Computed values

BN (F-43m) by rVV10 => volume of the unit cell (Z = 4) 48.16 Å³
hexagonal Hf$_{3}$Al$_{3}$C$_{5}$ (P6$_{3}$/mmc, hexagonal) by PBE => volume of the unit cell 263.6 Å³, number of formula units Z 2
tetragonal ThOSe (P4/nmm, tetragonal) by r²SCAN => volume of the unit cell 115.4 Å³, number of formula units Z 2
orthorhombic MgFe$_{2}$O$_{4}$ (Cmcm, orthorhombic) by r2SCAN+U => volume of the unit cell (28 atoms) 273.3 Å³
AsSeCl (P21/m) by optB88-vdW => volume of the unit cell 149.5 Å³, number of atoms in the cell 6, volume per atom 24.92 Å³
tetragonal BiCuOTe (P4/nmm, tetragonal) by r2SCANh => volume of the unit cell 155.3 Å³, number of atoms in the cell 8, volume per atom 19.41 Å³
orthorhombic ordered W$_{0.5}$Mo$_{0.5}$Si$_{2}$ (Cmme, orthorhombic) by PBE => volume of the unit cell (24 atoms) 327.2 Å³, volume per atom 13.63 Å³
monoclinic CaO$_{2}$ (C2/c, monoclinic) by r²SCAN => volume of the unit cell 147.7 Å³, number of formula units Z 4
trigonal Hg$_{4}$SSe$_{2}$Te (P3m1, trigonal) by SevenNet-0 (machine-learned potential) => volume of the unit cell 251.2 Å³, number of formula units Z 1
orthorhombic CsBaSb (Pnma, orthorhombic) by r²SCAN => volume of the unit cell 583.7 Å³, number of atoms in the cell 12, volume per atom 48.64 Å³
Gd2B3C2 (Cmmm) by PBEsol => volume of the unit cell 169.2 Å³, number of atoms in the cell 14, volume per atom 12.09 Å³
monoclinic NaH$_{2}$BS$_{3}$O$_{12}$ (C2, monoclinic) by r2SCAN+rVV10 => volume of the unit cell (Z = 2) 544.9 Å³
rhombohedral Y$_{2}$CBr$_{2}$ (R$\bar{3}$m, rhombohedral) by r2SCAN+rVV10 => volume of the unit cell (hexagonal axes) 354.2 Å³, number of formula units Z 3, volume per atom 23.61 Å³
monoclinic SrGa$_{4}$O$_{7}$ (C2/c, monoclinic) by r2SCAN+rVV10 => volume of the unit cell 675.8 Å³, number of atoms in the cell 48
KGaTe2 (C2/c) by r2SCAN+rVV10 => volume of the unit cell (Z = 16) 2243 Å³, volume per atom 35.04 Å³
monazite CePO$_{4}$ by r²SCAN => volume of the unit cell (Z = 4) 302.2 Å³
AuAsO2 (C2) by r2SCAN+rVV10 => volume of the unit cell (16 atoms) 275.2 Å³
cubic Cs$_{2}$AgYBr$_{6}$ (Fm$\bar{3}$m, cubic) by r2SCAN+rVV10 => volume of the unit cell 1388 Å³, number of atoms in the cell 40
triclinic Pb$_{2}$HgWO$_{6}$ (P$\bar{1}$, triclinic) by r²SCAN => volume of the unit cell 343.2 Å³, number of atoms in the cell 20
NiSe (F-43m) by LDA => volume of the unit cell 140.6 Å³, number of formula units Z 4
rock-salt EuS (Fm-3m) by AM05 => volume of the unit cell 189.0 Å³, number of atoms in the cell 8, volume per atom 23.63 Å³
orthorhombic Cs$_{2}$SeF$_{2}$Br$_{3}$Cl (Fmm2, orthorhombic) by r²SCAN => volume of the unit cell (Z = 4) 1158 Å³
Y2CH2 (I-4m2) by PET-OMAD-S (machine-learned potential) => volume of the unit cell 213.0 Å³, number of formula units Z 2
orthorhombic LaBi$_{2}$ (Cmce, orthorhombic) by SevenNet-l3i5 (machine-learned potential) => volume of the unit cell (24 atoms) 811.4 Å³